Computed values

Crystal  Space group  Theory  Result
Ga2SiS5  I222, No. 23  r2SCAN+rVV10  conventional cell volume 1349 Å³; number of formula units Z 8
Na5Ag3S4  Pccm, No. 49  r2SCAN meta-GGA  conventional cell volume (Z = 2) 550.6 Å³